{"compound": "Ni(111) on a hexagonal Co(0001) substrate", "method": "r2SCAN+rVV10", "work per unit area to separate the interface into two free surfaces [J/m2]": 5.03, "shortest interfacial contact distance [Å]": 2.46, "work function difference (film minus the substrate) [eV]": -0.135}
{"compound": "Ca4Mg3Al", "space_group": "P4/mmm", "method": "DFT (r2SCAN)", "ρλ product along the least favorable axis [×10⁻¹⁶ Ω m²]": 17.0}
{"compound": "CrB-type ZrNi", "system": "(001) face, ZrNi-terminated, with ZrNi beneath", "method": "DFT (r2SCAN)", "work function φ [eV]": 3.87}
{"compound": "HgPuO4", "space_group": "P21/c", "method": "DFT (r2SCAN)", "E_form [eV per atom]": -1.87}
{"compound": "Ta2VRu", "space_group": "P4/mmm", "method": "DFT (r2SCAN)", "density of states at the Fermi level [per eV per atom]": 0.43}
{"compound": "AlN", "space_group": "Fm-3m", "system": "(210) surface, ending in AlN over AlN, from the bulk band edges", "method": "DFT (r2SCAN)", "conduction band minimum below the vacuum level [eV]": -0.31, "observed": "AlN (P63mc): surface electron affinity 1.9 eV"}
{"compound": "Cs3In2I5Br2", "space_group": "I4/mmm", "method": "r2SCAN+rVV10", "calculated energy band gap [eV]": 0.00}
{"compound": "HfAg2In", "space_group": "Fm-3m", "method": "r2SCAN-L", "calculated energy band gap [eV]": 0.00}